First-principles data

crystal  space group  method  result
Cs₃MnO₃  P-1  DFT (r2SCAN)  mh at 43° to the (001) plane normal 8.4 m_e; hole mass mh at 34° off the b-axis 28 m_e; effective mass of holes at 26° to the a-axis 49 m_e
C5H10N2O8Zn  P-1  r²SCAN+rVV10  hole effective mass at 28 degrees from the direction perpendicular to the bc plane 11 m_e; hole mass mh at 12 degrees from [111] 17 m_e; hole mass mh at 12 degrees from [01−1] 50 m_e
EuFeOSe  Cmc21  DFT (r2SCAN)  a-axis hole mass mh,a 14 m_e
Na2SrAl4Si4O16  Iba2  DFT (r2SCAN)  a-axis hole mass mh,a 7.6 m_e; c-axis hole mass mh,c 8.0 m_e; effective hole mass parallel to b 15 m_e